Computed values

MACE-MPA-0 (machine-learned potential) gives tetragonal Ag2NiY3 [P4/mmm, #123] (remark: without LO-TO splitting) a highest optical phonon frequency at Γ of 144 cm-1.
r2SCAN+rVV10 shifted to the HSE06 gap predicts that trigonal Cl6InPbSc [P312, #149] has an absorption threshold for vertical transitions at α = 1 μm⁻¹ of 3.89 eV, a calculated onset energy in excess of the band gap E_g of 0.08 eV, an absorption threshold for vertical transitions at α = 10 μm⁻¹ of 4.03 eV, a direct absorption coefficient at 589 nm of 0.00 per μm and a η_max of an ideal 0.5 μm thick solar cell (direct transitions only) of 0.1 %.
r2SCAN + spin-orbit coupling predicts that electrons in Al2SiS [I-42d] has a maximum power factor per unit relaxation time (PF/τ) at 300 K of 5.1 ×10¹⁰ W/(m K² s), a maximum power factor per unit relaxation time (PF/τ) at 600 K of 18 ×10¹⁰ W/(m K² s) and a maximum power factor per unit relaxation time (PF/τ) at 900 K of 35 ×10¹⁰ W/(m K² s).
DFT-PBEsol predicts that rhombohedral Br2Cl2NaY [R3m, #160] has a directional harmonic mean hole mass ⟨1/m_h*⟩⁻¹ of 0.922 m0.
DFT-r2SCAN predicts that MgZrRu2 [Fm-3m] has a net magnetic moment μ of 0.0 μ_B/atom.
DFT-r2SCAN predicts that trigonal Hf3InMn8 [P3m1, #156] has a calculated band gap including spin-orbit coupling of 0.00 eV.
r2SCAN+rVV10 predicts that SrInPuBr6 [P-31c] has an energy above the ground-state hull of 57 meV per atom, a cohesive energy per atom of 3.69 eV per atom, a density of 4.53 g cm⁻³ and an energy of formation including the spin-orbit interaction of -1.761 eV per atom.
PBE0 predicts that monoclinic S5SeTiZr2 [Cm, #8] (under biaxial strain of -2.25% in the (001) plane) has a calculated energy gap of 1.6 eV.
r2SCAN+rVV10 predicts that orthorhombic Au2Ca2Sb [Immm, #71] has an interband ε_2 at 3 eV of 8.8 and an interband ε_2 at 5 eV of 6.3.
DFT-r2SCAN gives hexagonal N2Re2V [P6_3/mmc, #194] a net magnetic moment μ of 0.0 μ_B/atom.
DFT-r2SCAN predicts that hexagonal As2SiTi6 [P-62m, #189] has a shear modulus of 84.6 GPa, a Young modulus of 213 GPa, a lateral contraction ratio ν of 0.26, a density of 5.41 g cm⁻³, an inverse volume compressibility of 147 GPa and an A^U of 0.05.
DFT-r2SCAN predicts that monoclinic CaGe2IrY [C2/m, #12] has an electric field gradient V_zz at Ca of -1.06 ×10²¹ V/m², an EFG asymmetry parameter η at the Ca site of 0.40, a magnitude of e²qQ/h at the Ca site of 1.04 MHz, a max. NQR freq. (Ca) of 0.220 MHz, an electric field gradient V_zz at Y of -4.19 ×10²¹ V/m² and an EFG asymmetry parameter η at the Y site of 0.18.
rVV10 gives triclinic C6H6BIO2 [P-1, #2] a calculated energy gap of 3.0 eV.
DFT-r2SCAN gives amorphous Zr50N35Ta10Si5 (remark: a learned potential made the glass) a ρ_KG(300 K) of 280 μΩ·cm.
DFT-r2SCAN predicts that tetragonal Ga5MgZn [P4/mmm, #123] has a number of 3d electrons per zinc atom in filled states of 9.9, an occupied Zn 3d band center relative to the Fermi level of -7.92 eV, a number of 4s electrons per gallium atom in filled states of 1.3, an occupied Ga 4s band center relative to the Fermi level of -5.82 eV, a number of 4p electrons per gallium atom in filled states of 2.2 and an occupied Ga 4p band center relative to the Fermi level of -3.87 eV.
DFT-r2SCAN gives monoclinic RhY8Zn2 [C2/m, #12] a shear modulus of 19.6 GPa, a Young modulus of 52.4 GPa, a lateral contraction ratio ν of 0.34, a density of 5.34 g cm⁻³, an inverse volume compressibility of 53.2 GPa and an A^U of 3.7.
r2SCAN+rVV10 predicts that Ba2AuAl [R3m] has a site-projected magnetic moment of Au of 0.03 Bohr magnetons and a site-projected magnetic moment of Al of 0.06 Bohr magnetons.
DFT-r2SCAN gives Ca2Mn2ZnAs2O2 [I4/mmm] an epitaxial strain on iron (001) at the optimal symmetry-conserving lattice match of 1.0 %, a minimum matching area on Fe(001) within 2% lattice mismatch of 16 Å², a misfit strain ε on Fe(001) (optimal simple match with symmetry preserved) of 1.0 % and a lattice mismatch strain with Fe(001) at the best simple match of 1.0 %.
DFT-r2SCAN predicts that a dilute Zn solute in orthorhombic B6Ca3Rh8 [Fmmm, #69] (remark: it replaces B) has a solution energy E_sol at solute saturation of 0.79 eV and a volume change of 9.4 Å³ per solute atom.
DFT-r2SCAN predicts that monoclinic Al12Co4Cu [C2/m, #12] has a nearest-neighbour bond length d(Co–Al) of 2.26 angstrom and a nearest-neighbour bond length d(Cu–Al) of 2.38 angstrom.
r2SCAN+U+rVV10 gives triclinic Fe(NO3)3·5H2O [P-1, #2] a calculated energy gap of 2.2 eV.
DFT-r2SCAN predicts that orthorhombic Al5Ni3Zr2 [Cmc2_1, #36] has a ħω_p (intraband, unscreened) of 3.11 eV, a lowest bare plasma energy over all polarisations of 1.50 eV, an energy of the lowest-lying plasmon of 17.09 eV, a total solar absorptance of an opaque surface of 45 %, a daylight transmittance of a 10 nm film of 25 % and a width of the photon-energy range with hyperbolic dispersion of 0.00 eV.
r2SCAN + spin-orbit coupling predicts that monoclinic NiP2Se6 [C2, #5] (remark: The undoped crystal's own electrons and holes change the coefficient by 10 μV/K or more up to 10¹⁸ per cm³ at 300 K, up to 10²⁰ at 600 K and up to 10²¹ at 900 K, and the second set's often at heavier doping and lower temperature too. Those values, of which some even have their sign reversed, hang on the gap, and on giving electrons and holes the same relaxation time. r2SCAN usually makes a gap too narrow. HSE06 gives these bands a gap of 0.56 eV) has an undoped σ/τ along the least conducting axis at 300 K of 0.025 ×10¹⁸ per Ω m s, an undoped σ/τ along the least conducting axis at 600 K of 0.66 ×10¹⁸ per Ω m s and an undoped σ/τ along the least conducting axis at 900 K of 2.6 ×10¹⁸ per Ω m s.
r2SCAN+rVV10 gives (ZnO)0.623(In2O3)0.198(SiO2)0.18 glass (remark: a learned potential made the glass) a density of 5.572 g cm⁻³, a Young modulus of 94.124 GPa, an average cation coordination number of 4.665, a mean nearest-neighbour bond distance of 2.012 angstrom and a formation energy of -1.903 eV per atom.
DFT-r2SCAN predicts that hexagonal LaMg3Pd2 [P6/mmm, #191] has a mean atoms-in-molecules (AIM) basin volume for La of 27.1 Å³, a mean atoms-in-molecules (AIM) basin volume for Mg of 8.9 Å³ and a mean atoms-in-molecules (AIM) basin volume for Pd of 37.0 Å³.
r2SCAN+rVV10 with HSE06 band edges gives trigonal CaMg2As2(0001) covered by hexagonal boron nitride (0001) a valence band discontinuity ΔE_v (positive if higher in the film) of -3.55 eV and a conduction band discontinuity ΔE_c (positive if higher in the film) of 0.12 eV.
DFT-HSE06 predicts that the point defect O(P) in chalcopyrite P2SiZn has a trap level E_t − E_v (+/-) of 1.62 eV and a trap depth E_c − E_t (+/-) of 0.37 eV.
DFT-HSE06 gives the Au(Si)–C(i) pair in diamond cubic Si (remark: Au_Si–C_i can rearrange into a lower defect) a complex binding energy for (Au(Si)–C(i))^{0} from Au(Si)^{0} + C(i)^{0} (energy released on pairing) of 1.44 eV and a complex binding energy for (Au(Si)–C(i))^{2-} from Au(Si)^{-} + C(i)^{-} (energy released on pairing) of 1.57 eV.
DFT-r2SCAN gives trigonal O6Pt2Sr [P-31m, #162] (at 600 kelvin) (remark: metallic, and in good metals electrons carry most of the heat; the lattice part leaves out scattering by electrons, so may be too high) a lattice thermal conductivity κ_L in the a direction of 4.5 W/m-K, a lattice contribution to the b-axis thermal conductivity of 4.5 W/m-K and a κ_L,c of 1.5 W/m-K.
BLYP predicts that Ti3Zr [Cmmm] (on the lattice of Sc3Zr) has a net magnetic moment μ of 0.0 μ_B/atom.
DFT-HSE06 predicts that a (100) slab of tetragonal Cu4Ni4Pt [I4/mmm, #139] (11.4 Å thick) (remark: doubtful: a missing or small moment may come from starting with too little spin, or none) has an E_vac − E_F of 4.3 eV.
DFT-r2SCAN gives Mg4Pd2InGa [P-6m2] a cell volume per atom of 19 Å³ per atom.